First-principles data

ZnGa2SiAs4 [I-42m], interstitial Cl | the study of a defect in DD-RSH-CAM (with r²SCAN's lattice and size correction) | DD-RSH-CAM donor ionization energy: 0.67 eV | acceptor charge transition level (CTL) of the defect above E$_{V}$ in DD-RSH-CAM: 1.16 eV | DD-RSH-CAM depth of the defect's deepest level from the nearer band edge: 0.67 eV
AgAlTeS [I212121], S vacancy | the study of a defect in DD-RSH-CAM (with r²SCAN+rVV10's lattice and size correction) | DD-RSH-CAM donor ionization energy: 1.77 eV | acceptor charge transition level (CTL) of the defect above E$_{V}$ in DD-RSH-CAM: 1.99 eV | depth of the deepest anion vacancy level from the nearest band edge (DD-RSH-CAM): 0.58 eV